Simulation summary

At the DFT-r2SCAN level, SrIr2 [P63/mmc] shows a product of resistivity and electron mean free path along the least favourable axis of 13.1 ×10⁻¹⁶ Ω m².
At the DFT-r2SCAN level, Y3NiRh2 [P4/mmm, #123] shows a product of resistivity and electron mean free path along the least favourable axis of 16.0 ×10⁻¹⁶ Ω m².
According to DFT-r2SCAN, PdAg5Au4 [P4/mmm] has a product of resistivity and electron mean free path along the least favourable axis of 13.9 ×10⁻¹⁶ Ω m².
At the DFT-r2SCAN level, Sr2MgIrGa2 [Ibam, #72] shows a product of resistivity and electron mean free path along the least favourable axis of 32.6 ×10⁻¹⁶ Ω m².
According to DFT-r2SCAN, Ba4ZnSi3 [Pmm2, #25] has a product of resistivity and electron mean free path along the least favourable axis of 359 ×10⁻¹⁶ Ω m².
According to DFT-r2SCAN, LaPt4Al [Cmmm, #65] has a product of resistivity and electron mean free path along the least favourable axis of 20.7 ×10⁻¹⁶ Ω m².
At the DFT-r2SCAN level, Sc2Pt2Zn [P4/mbm, #127] shows a product of resistivity and electron mean free path along the least favourable axis of 15.6 ×10⁻¹⁶ Ω m².
According to DFT-r2SCAN, LaY2Ir [Pnma, #62] has a product of resistivity and electron mean free path along the least favourable axis of 40.2 ×10⁻¹⁶ Ω m² and a transport spin polarisation of 14 %.
At the DFT-r2SCAN level, Rh6Ir2Zn [C2/m] shows a product of resistivity and electron mean free path along the least favourable axis of 9.96 ×10⁻¹⁶ Ω m².
At the DFT-r2SCAN level, LaHf2Ni9 [R-3m, #166] shows a product of resistivity and electron mean free path along the least favourable axis of 18.3 ×10⁻¹⁶ Ω m² and a transport spin polarisation of -3 %.
According to DFT-r2SCAN, Mg3TcN4 [Pmn21] has a product of resistivity and electron mean free path along the least favourable axis of 342 ×10⁻¹⁶ Ω m² and a transport spin polarisation of 100 %.
According to DFT-r2SCAN, NbMnPt2 [P4/mmm] has a product of resistivity and electron mean free path along the least favourable axis of 21.6 ×10⁻¹⁶ Ω m² and a transport spin polarisation of -65 %.
According to DFT-r2SCAN, BaCu5In2 [Immm, #71] has a product of resistivity and electron mean free path along the least favourable axis of 17.0 ×10⁻¹⁶ Ω m².
According to DFT-r2SCAN, Y2PtGa8 [P4/mmm, #123] has a product of resistivity and electron mean free path along the least favourable axis of 26.4 ×10⁻¹⁶ Ω m².
According to DFT-r2SCAN, Rh2ZnIn [P4/mmm, #123] has a product of resistivity and electron mean free path along the least favourable axis of 15.8 ×10⁻¹⁶ Ω m².
At the DFT-r2SCAN level, CaRuGa5 [P4/mmm, #123] shows a product of resistivity and electron mean free path along the least favourable axis of 17.5 ×10⁻¹⁶ Ω m².